DFT results

* ZnK2Si2O6 (No. 20): r²SCAN unit-cell volume (44 atoms) 627.0 Å³, volume per atom 14.25 Å³
* Ga<sub>3</sub>Ge<sub>3</sub>RuSi<sub>2</sub>AsO<sub>8</sub> (No. 146): r²SCAN cell volume V (hexagonal axes) 764.1 Å³, number of formula units Z 3, volume per atom 14.15 Å³